{"formula": "Na(O2)2", "sg": "P4/mbm", "xc": "r2SCAN", "energy above hull [meV/atom]": 0.0, "cohesive energy [eV/atom]": 3.02, "density [g/cm³]": 2.26}
{"formula": "christelite (Cu₂Zn₃(SO₄)₂(OH)₆·4H₂O)", "xc": "r2SCAN+U", "energy above hull [meV/atom]": 0.0, "density [g/cm³]": 3.21}
{"formula": "Na2LiGaAs2", "sg": "Cmce", "xc": "r2SCAN", "energy above hull [meV/atom]": 0.0, "cohesive energy [eV/atom]": 2.74, "density [g/cm³]": 3.67}
{"formula": "ScSeCl", "sg": "P42/mmc", "xc": "r2SCAN+rVV10", "energy above hull [meV/atom]": 19, "cohesive energy [eV/atom]": 4.94, "density [g/cm³]": 3.49}
{"formula": "Ag₈GeTe₆", "sg": "No. 1", "xc": "r2SCAN+rVV10", "energy above hull [meV/atom]": 14, "cohesive energy [eV/atom]": 3.02, "density [g/cm³]": 7.28, "formation energy with spin-orbit coupling [eV/atom]": -0.055, "lab value": "Ag8GeTe6 (F-43m): formation enthalpy = -245 kJ/mol (298 K, EMF); Ag8GeTe6 (γ, cubic, F-43m): density = 7.304 g/cm³ (X-ray density)"}
{"formula": "NaCa₄F₁₀", "sg": "No. 12", "xc": "r2SCAN", "energy above hull [meV/atom]": 20, "cohesive energy [eV/atom]": 4.99, "density [g/cm³]": 3.12}
{"formula": "Rb₃Tm₂SbTe₆", "sg": "No. 12", "xc": "r2SCAN+rVV10", "remark": "4f levels left out", "energy above hull [meV/atom]": 0.0, "density [g/cm³]": 5.66}
{"formula": "Cs2ScInBr6", "sg": "R-3", "xc": "r2SCAN+rVV10", "energy above hull [meV/atom]": 34, "cohesive energy [eV/atom]": 3.51, "density [g/cm³]": 4.09}
{"formula": "Fe₂PaF₁₁", "sg": "No. 72", "xc": "r2SCAN+U", "energy above hull [meV/atom]": 91, "density [g/cm³]": 4.91, "formation energy with spin-orbit coupling [eV/atom]": -3.158}
{"formula": "CaGaF₅", "sg": "No. 19", "xc": "r2SCAN", "energy above hull [meV/atom]": 20, "cohesive energy [eV/atom]": 4.79, "density [g/cm³]": 3.84}
{"formula": "RbCu₂(SO₄)₂(OH)·H₂O", "sg": "No. 8", "xc": "r2SCAN", "energy above hull [meV/atom]": 0.0, "cohesive energy [eV/atom]": 4.11, "density [g/cm³]": 3.65}
{"formula": "CuHgZnF₆", "sg": "No. 15", "xc": "r2SCAN+U", "energy above hull [meV/atom]": 26, "density [g/cm³]": 6.14, "formation energy with spin-orbit coupling [eV/atom]": -2.005}